First-principles data

r²SCAN+rVV10 predicts that SeSn4Te3 in Pm, no. 6 has a magnetic moment of 0.00 μB/atom.
r²SCAN predicts that Cu4RhSc5 in P4/mmm, no. 123 (remark: metallic, and in good metals electrons carry most of the heat) has a bulk over shear modulus of 2.34, a longitudinal sound speed of 5.34 km/s, a transverse sound speed of 2.78 km/s, a mean sound speed of 3.12 km/s, a Debye temperature of 362 K and a minimum lattice thermal conductivity of 0.92 W/(m K).
r²SCAN gives Zr4GaAlC2 in P-6m2 a resistivity times mean free path along worst axis of 79.1 ×10⁻¹⁶ Ω m².
r²SCAN+rVV10 predicts that Br2Ca2S in R-3m, no. 166 has a hole mass (in the ab plane) of 2.1 m_e and a hole mass (along c) of 0.64 m_e.
r²SCAN+U predicts that BaLa4Cr4TiO15 in Cmmm has a largest spin moment within a sphere of 2.33 μB.
r²SCAN+U gives Ca2CoF6 in P21/c, no. 14 a field gradient Vzz (Ca) of 2.70 ×10²¹ V/m², a field gradient's asymmetry (Ca) of 0.64, a quadrupole coupling size (Ca) of 2.66 MHz, a highest NQR line (Ca) of 0.546 MHz, a field gradient Vzz (Co) of 10.3 ×10²¹ V/m² and a field gradient's asymmetry (Co) of 0.67.
r²SCAN+SOC gives holes in the valence band of H3ILiN in Cmc21, no. 36 a highest power factor over relaxation time (300 K) of 8.3 ×10¹⁰ W/(m K² s), a highest power factor over relaxation time (600 K) of 18 ×10¹⁰ W/(m K² s) and a highest power factor over relaxation time (900 K) of 23 ×10¹⁰ W/(m K² s).
r²SCAN gives GaV2 in Pnma, no. 62 a field gradient Vzz (Ga) of 3.21 ×10²¹ V/m², a field gradient's asymmetry (Ga) of 0.98, a quadrupole coupling size (Ga) of 13.3 MHz and a highest NQR line (Ga) of 7.63 MHz.
r²SCAN predicts that O5OsSr2 in Pnma, no. 62 has an elastic constant (C44) of 62.3 GPa, an elastic constant (C55) of 59.0 GPa and an elastic constant (C66) of 55.4 GPa.
GGA-PBEsol gives Al2HfTi3 in P-3m1, no. 164 a density of states within about 0.4 eV of the Fermi level of 0.992 states/eV per atom, a shear modulus (Hill average) of 70.01 GPa, a Young's modulus (Hill average) of 175.9 GPa, an elastic constant C11 of 221.4 GPa, an elastic constant C12 of 98.26 GPa and an elastic constant C13 of 57.61 GPa.
r²SCAN predicts that Ca3P3Pt2 in Cmcm, no. 63 has a unscreened plasma energy of free electrons of 2.79 eV, a least unscreened plasma energy over polarisations of 1.09 eV, a lowest plasmon of 15.66 eV, a sunlight absorbed by an opaque piece of 60 %, a daylight through a 10 nm film of 39 % and a width of hyperbolic range of 0.53 eV.
r²SCAN gives O12OsY6 in R-3, no. 148 a calculated least direct gap of 0.32 eV and a calculated band gap with spin-orbit coupling of 0.34 eV.
r²SCAN shifted to the HSE06 gap+SOC gives BiBO3 in P2/c a refractive index at long wavelengths of 2.14, an electronic permittivity of 4.57, a refractive index at 589 nm of 2.22, a birefringence at long wavelengths of 0.148, a birefringence at 589 nm of 0.178 and a Abbe number of 17.
r²SCAN gives Co2FeTi8 in C2/m, no. 12 a formation energy of -0.11 eV/atom.
r²SCAN+rVV10 with HSE06 band edges predicts that magnesium at the copper position (MgCu) in BrCuHgSe in Pmma, no. 51 (atomic chemical potentials pinned by the products of host decomposition) has a formation energy with Fermi level at valence band top (charge +1) of 0.57 eV, a formation energy with Fermi level at valence band top (charge 0) of 2.26 eV and a formation energy with Fermi level at valence band top (charge -1) of 3.57 eV.
GGA-PBEsol gives Sn substituting for P (next to 1 Al and 3 In) in In3AlP2Sb2 in Pm (1 in 8) a density of states within about 0.4 eV of the Fermi level of 0.163 states/eV per atom.